First-principles data

At the r²SCAN with HSE06 band edges level, H_i in Ga2Y4O9 (P2_1/c) (growth conditions giving the lowest defect formation energy) shows a formation energy with Fermi level in mid gap of 0.51 eV.

According to r²SCAN+rVV10 with HSE06 band edges, a vanadium-on-Pd substitution in Pd3P2S8 (P-3m1) (growth conditions giving the lowest defect formation energy) has a formation energy with Fermi level in mid gap of 1.41 eV.

At the r²SCAN+rVV10 with HSE06 band edges level, Hg vacancy in HgCdTe2 (P3m1) (in the growth that favours it most) (remark: further charges may be stable) shows a formation energy with Fermi level in mid gap of 1.19 eV.

According to r²SCAN+rVV10 with HSE06 band edges, Hg on Cd's site in Mg2HgCdSe4 (I-42m) (in the growth that favours it most) has a formation energy with Fermi level in mid gap of 0.08 eV.